Computed values

## ZnAl₄Sb₄S (R3m, no. 160)
GGA-PBEsol results
calculated E_g^dir: 0.307 eV

## Pd₅Au₂Ga (I4/mmm, no. 139)
r2SCAN meta-GGA results
average net Bader charge per Pd atom: -0.10 e
average net Bader charge per Au atom: -0.11 e
average net Bader charge per Ga atom: 0.72 e

## PdAu₆Al₂ (C2/m, no. 12)
r2SCAN meta-GGA results
EFG V_zz (Pd): -5.92 ×10²¹ V/m²
asymmetry parameter η of the Pd EFG tensor: 0.15
magnitude of the Pd quadrupole coupling constant: 94.4 MHz
max. NQR freq. (Pd): 28.2 MHz
EFG V_zz (Al): 0.64 ×10²¹ V/m²
asymmetry parameter η of the Al EFG tensor: 0.78

## In₂AlP₃ (I-4m2, no. 119), Mn_In
r2SCAN, against HSE06's band edges results
acceptor transition level relative to the valence band maximum: 0.59 eV
trap depth of the deepest defect level, relative to the nearest band edge: 0.59 eV

## SrZnOTe (P6₃mc, no. 186), 300 K
r2SCAN meta-GGA results
phononic part of the thermal conductivity: 4.7 W/mK
monoisotopic lattice thermal conductivity: 4.8 W/mK
κ_L at 100 nm grain size: 3.2 W/mK
phonon thermal diffusivity D_ph: 2.9 mm²/s
isochoric heat capacity per unit volume: 1.62 MJ/(m³ K)
heat-capacity-weighted anharmonic linewidth-to-frequency ratio in percent: 1.5

## La₃Ir (Pnma, no. 62), (100) surface plane, 11.0 Å thin film
r2SCAN meta-GGA results
surface energy σ: 0.98 J m-2

## TaN (10-10) [P-62m] on GaF₃ (10-11) [R-3c], coincidence cell 2
r2SCAN+rVV10 results
remark: this method failed a lab check: work of separation
work per unit area to separate the interface into two free surfaces: 2.41 J m-2

## YSc₆Zr (P-6m2, no. 187), (0001) surface plane, top layer Sc₃Zr, then YSc₃
r2SCAN meta-GGA results
work function: 3.76 eV

## Ca₄IrAg (C2/c, no. 15)
r2SCAN meta-GGA results
real part of the relative permittivity at 633 nm: -6.2
ε_2 at 633 nm: 10

## Sr₂SnVO₆ (P2₁/c, no. 14)
r2SCAN+U results
mean local plus induced spin moment per V atom: 1 Bohr magnetons

## ScGe₂SbSe₅ (Cm, no. 8)
r2SCAN meta-GGA results
lowest zone-center optical phonon frequency (negative if imaginary): -32.86 cm-1

## As₂SeS₂ (P2₁/c, no. 14), 300 K
r2SCAN+rVV10 results
median v_g (heat carriers, highest-κ direction): 1.6 km s⁻¹
median heat-carrier lifetime in the most thermally conductive direction: 15 ps